Simulation summary

Compound  Symmetry  System  Theory  Result
Ag  Fm-3m  +1.5% biaxial strain in the (001) plane, other dimensions held  SCC-DFTB (tight binding)  density of states within about 0.2 eV of the Fermi level 0.346 states/eV per atom; mean Fermi velocity 11.51 10⁵ m/s; energy relative to the unstrained cell 5.657 meV/atom; mean in-plane stress, positive in tension 3.065 GPa
3R-calcium disilicide  -  -  SCAN  density of states within about 0.2 eV of the Fermi level 0.226 states/eV per atom; mean Fermi velocity 3.913 10⁵ m/s
Hf-Li compound Hf2Li  I4/mmm  -  PBE  density of states within about 0.2 eV of the Fermi level 0.564 states/eV per atom; mean Fermi velocity 3.952 10⁵ m/s
WC-type molybdenum monocarbide  -  at 10 GPa  PBE  density of states within about 0.2 eV of the Fermi level 0.205 states/eV per atom; mean Fermi velocity 5.746 10⁵ m/s